DFT results

| Formula | Symmetry | Theory | Remark | Result | lab value |
|---|---|---|---|---|---|
| Ca4Rh7Sn6 | No. 229 | DFT (r2SCAN) | - | energy above the ground-state hull 0.0 meV/atom; E_coh per atom 4.55 eV/atom; electronic density of states at the Fermi level N(E_F) 0.34 per eV per atom; Sommerfeld parameter γ from the bare DOS at E_F 13.8 mJ/(mol K²); density ρ 7.87 g/cm³; E_form (SOC) -0.670 eV/atom | - |
| ZrAu3Al2 | No. 194 | DFT (r2SCAN) | - | energy above the ground-state hull 49 meV/atom; E_coh per atom 4.37 eV/atom; electronic density of states at the Fermi level N(E_F) 0.44 per eV per atom; Sommerfeld parameter γ from the bare DOS at E_F 6.18 mJ/(mol K²); density ρ 11.61 g/cm³; E_form (SOC) -0.549 eV/atom | - |
| LiNpTiS4 | No. 74 | DFT (r2SCAN) | - | energy above the ground-state hull 52 meV/atom; E_coh per atom 4.93 eV/atom; electronic density of states at the Fermi level N(E_F) 0.26 per eV per atom; Sommerfeld parameter γ from the bare DOS at E_F 4.27 mJ/(mol K²); density ρ 4.50 g/cm³; E_form (SOC) -1.712 eV/atom | - |
| Rb5SrBr6 | No. 12 | r2SCAN+rVV10 | - | energy above the ground-state hull 64 meV/atom; E_coh per atom 3.15 eV/atom; electronic density of states at the Fermi level N(E_F) 0.20 per eV per atom; Sommerfeld parameter γ from the bare DOS at E_F 5.6 mJ/(mol K²); density ρ 3.37 g/cm³ | - |
| Ba6Sb2I3Br | C2/m | r2SCAN+rVV10 | - | energy above the ground-state hull 20 meV/atom; E_coh per atom 3.76 eV/atom; electronic density of states at the Fermi level N(E_F) 0.40 per eV per atom; Sommerfeld parameter γ from the bare DOS at E_F 11.4 mJ/(mol K²); density ρ 5.00 g/cm³; E_form (SOC) -1.687 eV/atom | - |
| Pt7Ge2B2 | Cmmm | DFT (r2SCAN) | - | energy above the ground-state hull 75 meV/atom; E_coh per atom 5.73 eV/atom; electronic density of states at the Fermi level N(E_F) 0.21 per eV per atom; Sommerfeld parameter γ from the bare DOS at E_F 5.5 mJ/(mol K²); density ρ 15.84 g/cm³; E_form (SOC) -0.246 eV/atom | - |
| Ra2MgRuO6 | No. 225 | DFT (r2SCAN) | - | energy above the ground-state hull 21 meV/atom; E_coh per atom 5.07 eV/atom; electronic density of states at the Fermi level N(E_F) 0.48 per eV per atom; Sommerfeld parameter γ from the bare DOS at E_F 11.4 mJ/(mol K²); density ρ 8.18 g/cm³; E_form (SOC) -2.272 eV/atom | - |
| Ta2Nb4Ga3C3 | No. 15 | DFT (r2SCAN) | - | energy above the ground-state hull 4 meV/atom; E_coh per atom 6.68 eV/atom; electronic density of states at the Fermi level N(E_F) 0.41 per eV per atom; Sommerfeld parameter γ from the bare DOS at E_F 11.6 mJ/(mol K²); density ρ 9.43 g/cm³; E_form (SOC) -0.600 eV/atom | - |
| DyAgSb2 | No. 129 | DFT (r2SCAN) | 4f levels left out | energy above the ground-state hull 0.0 meV/atom; electronic density of states at the Fermi level N(E_F) 0.28 per eV per atom; Sommerfeld parameter γ from the bare DOS at E_F 2.68 mJ/(mol K²); density ρ 8.74 g/cm³; E_form (SOC) -0.704 eV/atom | - |
| Rh2Cu5 | No. 15 | DFT (r2SCAN) | - | energy above the ground-state hull 61 meV/atom; E_coh per atom 4.28 eV/atom; electronic density of states at the Fermi level N(E_F) 0.84 per eV per atom; Sommerfeld parameter γ from the bare DOS at E_F 13.86 mJ/(mol K²); density ρ 10.14 g/cm³ | - |
| Ca2In6Sn | P-3m1 | DFT (r2SCAN) | - | energy above the ground-state hull 75 meV/atom; E_coh per atom 2.75 eV/atom; electronic density of states at the Fermi level N(E_F) 0.39 per eV per atom; Sommerfeld parameter γ from the bare DOS at E_F 8.37 mJ/(mol K²); density ρ 5.97 g/cm³; E_form (SOC) -0.324 eV/atom | - |
| CaCu2Al3 | Cmcm | DFT (r2SCAN) | - | energy above the ground-state hull 22 meV/atom; E_coh per atom 3.78 eV/atom; electronic density of states at the Fermi level N(E_F) 0.17 per eV per atom; Sommerfeld parameter γ from the bare DOS at E_F 2.34 mJ/(mol K²); density ρ 3.93 g/cm³ | - |
| Y2RuPt3Si4 | No. 115 | DFT (r2SCAN) | - | energy above the ground-state hull 0.0 meV/atom; E_coh per atom 6.18 eV/atom; electronic density of states at the Fermi level N(E_F) 0.28 per eV per atom; Sommerfeld parameter γ from the bare DOS at E_F 6.7 mJ/(mol K²); density ρ 9.61 g/cm³; E_form (SOC) -1.154 eV/atom | - |
| FeAl6 | No. 63 | DFT (r2SCAN) | - | energy above the ground-state hull 6 meV/atom; E_coh per atom 3.87 eV/atom; electronic density of states at the Fermi level N(E_F) 0.33 per eV per atom; Sommerfeld parameter γ from the bare DOS at E_F 5.39 mJ/(mol K²); density ρ 3.52 g/cm³ | density 3.45 g/cm³ (orthorhombic) |
| SrPdAuAl2 | No. 129 | DFT (r2SCAN) | - | energy above the ground-state hull 78 meV/atom; E_coh per atom 4.00 eV/atom; electronic density of states at the Fermi level N(E_F) 0.52 per eV per atom; Sommerfeld parameter γ from the bare DOS at E_F 6.10 mJ/(mol K²); density ρ 7.12 g/cm³; E_form (SOC) -0.710 eV/atom | - |
| Y4Te3Se | No. 65 | r2SCAN+rVV10 | - | energy above the ground-state hull 45 meV/atom; E_coh per atom 5.12 eV/atom; electronic density of states at the Fermi level N(E_F) 0.41 per eV per atom; Sommerfeld parameter γ from the bare DOS at E_F 7.84 mJ/(mol K²); density ρ 6.12 g/cm³; E_form (SOC) -1.661 eV/atom | - |
| K2Np2PuS6 | No. 12 | r2SCAN+rVV10 | - | energy above the ground-state hull 32 meV/atom; E_coh per atom 5.00 eV/atom; electronic density of states at the Fermi level N(E_F) 0.24 per eV per atom; Sommerfeld parameter γ from the bare DOS at E_F 6.2 mJ/(mol K²); density ρ 5.19 g/cm³; E_form (SOC) -1.892 eV/atom | - |
| Sr2TaPt7P3 | I-4m2 | DFT (r2SCAN) | - | energy above the ground-state hull 31 meV/atom; E_coh per atom 5.66 eV/atom; electronic density of states at the Fermi level N(E_F) 0.47 per eV per atom; Sommerfeld parameter γ from the bare DOS at E_F 14.3 mJ/(mol K²); density ρ 13.06 g/cm³; E_form (SOC) -0.910 eV/atom | - |
| LiAg5Cl8 | I-4 | DFT (r2SCAN) | - | energy above the ground-state hull 27 meV/atom; E_coh per atom 2.68 eV/atom; electronic density of states at the Fermi level N(E_F) 0.63 per eV per atom; Sommerfeld parameter γ from the bare DOS at E_F 20.6 mJ/(mol K²); density ρ 4.45 g/cm³ | - |
| RhSe4 | P21/c | r2SCAN+rVV10 | - | energy above the ground-state hull 75 meV/atom; E_coh per atom 3.60 eV/atom; electronic density of states at the Fermi level N(E_F) 0.49 per eV per atom; Sommerfeld parameter γ from the bare DOS at E_F 5.80 mJ/(mol K²); density ρ 6.27 g/cm³ | - |
| Zr4ZnC2 | No. 63 | DFT (r2SCAN) | - | energy above the ground-state hull 33 meV/atom; E_coh per atom 6.33 eV/atom; electronic density of states at the Fermi level N(E_F) 0.46 per eV per atom; Sommerfeld parameter γ from the bare DOS at E_F 7.63 mJ/(mol K²); density ρ 6.56 g/cm³ | - |
| K3Na2CuF9 | No. 11 | DFT (r2SCAN) | - | energy above the ground-state hull 44 meV/atom; E_coh per atom 3.59 eV/atom; electronic density of states at the Fermi level N(E_F) 0.43 per eV per atom; Sommerfeld parameter γ from the bare DOS at E_F 15.3 mJ/(mol K²); density ρ 3.07 g/cm³ | - |
| Sr3Ga4 | No. 63 | DFT (r2SCAN) | - | energy above the ground-state hull 122 meV/atom; E_coh per atom 2.81 eV/atom; electronic density of states at the Fermi level N(E_F) 0.55 per eV per atom; Sommerfeld parameter γ from the bare DOS at E_F 9.10 mJ/(mol K²); density ρ 4.68 g/cm³ | - |
| Sc3RuZn8 | No. 160 | DFT (r2SCAN) | - | energy above the ground-state hull 28 meV/atom; E_coh per atom 2.88 eV/atom; electronic density of states at the Fermi level N(E_F) 0.45 per eV per atom; Sommerfeld parameter γ from the bare DOS at E_F 12.7 mJ/(mol K²); density ρ 6.78 g/cm³ | - |